First-principles data

According to r2SCAN and r2SCAN+rVV10, CuAlSnSe4 (space group I-4) has a low-frequency dielectric constant of 10.6.
At the HSE06 level, the copper interstitial in glassy Te0.3333O0.6667 (remark: this method failed its lab check; a learned potential made the glass) shows a σ[ε(+2/+1)] over sites, level referenced to the VBM of 0.17 eV, a σ[ε(+1/0)] over sites, level referenced to the VBM of 0.27 eV, a σ[ε(0/-1)] over sites, level referenced to the VBM of 0.28 eV and a σ[ε(+1/-1)] over sites, level referenced to the VBM of 0.10 eV.